First-principles data

1. TlInBi2 (P4/mmm): PBE unit cell volume 125.4 Å³, number of formula units Z 1
2. ScTa2Ru3 (P4/mmm): HSE06 cell volume (6 atoms) 94.71 Å³
3. Ti3SnN2 (P63/mmc): PBEsol cell volume 148.3 Å³, number of formula units Z 2
4. MnCoSb (P-43m): r²SCAN cell volume 202.1 Å³, number of formula units Z 4
5. GeSiO4 (F-43m): r²SCAN cell volume V 448.8 Å³, number of formula units Z 4, volume per atom 18.70 Å³
6. Nb2Au4Cd3 (P-3m1): PET-MAD-S 1.6 (machine-learned potential) conventional cell volume 165.9 Å³, number of formula units Z 1, volume per atom 18.44 Å³
7. SrCaCoO4 (P-1): r2SCAN+U cell volume 205.8 Å³, number of atoms in the cell 14
8. clinopyroxene NaTiSi2O6: r²SCAN cell volume V (40 atoms) 438.4 Å³
9. BiSb3Se4Te2 (Cm): r2SCAN+D3(BJ) unit-cell volume (Z = 2) 588.4 Å³, volume per atom 29.42 Å³
10. half-Heusler lithium zinc phosphide: PET-MAD-S 1.6 (machine-learned potential) cell volume V (12 atoms) 186.2 Å³, volume per atom 15.51 Å³
11. SnP (tin monophosphide) (Cmcm): r²SCAN unit-cell volume 184.9 Å³, number of formula units Z 4, volume per atom 23.11 Å³
12. YAuMg (P-62m): PBEsol cell volume 194.2 Å³, number of formula units Z 3
13. CaGe2F6 (P21/c): r2SCAN+rVV10 unit cell volume 352.1 Å³, number of formula units Z 2
14. ordered Ba0.5Sr0.5TiO3 (R3m): rigid-ion Morse (force field) (remark: doubtful) cell volume V (hexagonal axes, 30 atoms) 373.9 Å³, volume per atom 12.46 Å³
15. Zn2SeS (P-4m2): r²SCAN unit-cell volume 84.40 Å³, number of formula units Z 1
16. SrPdSb (P63/mmc): PBEsol conventional cell volume (6 atoms) 159.2 Å³, volume per atom 26.54 Å³
17. Pb(IO3)2 (lead iodate) (C2/c): PBE volume of the conventional unit cell 647.6 Å³, number of formula units Z 4, volume per atom 17.99 Å³
18. RuBi2FeO6 (C2/m): PET-OMat-S (machine-learned potential) unit cell volume (Z = 2) 258.9 Å³
19. Y3AuCu2 (P4/mmm): r2SCAN+D3(BJ)+SOC volume of the conventional unit cell (6 atoms) 126.6 Å³
20. Mg3Cd2HgS6 (P3m1): PET-OMat-S (machine-learned potential) conventional cell volume 297.0 Å³, number of formula units Z 1
21. Ba2CaMoO6 (I4/m): PBEsol unit cell volume 289.7 Å³, number of formula units Z 2
22. VZrCN (P4mm): PET-OMat-S (machine-learned potential) volume of the conventional unit cell (8 atoms) 87.79 Å³, volume per atom 10.97 Å³
23. layered hexagonal scandium nitride: LDA cell volume V (4 atoms) 51.34 Å³, volume per atom 12.84 Å³
24. Pb2Hg4Se3S3 (P1): PBEsol (remark: doubtful: it relaxed to a cell whose proportions differ from the given one's by over 8%) cell volume V 344.7 Å³, number of formula units Z 1
25. Sr4Sb2O (I4mm): PBEsol+D3 (remark: doubtful) conventional cell volume (14 atoms) 405.6 Å³, volume per atom 28.97 Å³
26. K6Na6BiSb3 (Cm): PBEsol volume of the conventional unit cell (32 atoms) 1130 Å³
27. IrCo (R-3m): PBE (remark: not the ground state) volume of the conventional unit cell (hexagonal axes, Z = 3) 77.52 Å³
28. RuPtAl2 (P4/mmm): HSE06 unit-cell volume 53.98 Å³, number of atoms in the cell 4
29. SnSSe (C2/m): PET-OMAD-S+D3(BJ) (machine-learned potential) unit-cell volume 269.2 Å³, number of atoms in the cell 12
30. PdNb2S6 (C2/m): rev-vdW-DF2 volume of the conventional unit cell (18 atoms) 346.7 Å³
31. BeB2C2 (Pmmn): HSE06 volume of the conventional unit cell 154.4 Å³, number of formula units Z 4
32. Mo2Zn2C (P-3m1): r2SCAN+rVV10 unit-cell volume 66.85 Å³, number of formula units Z 1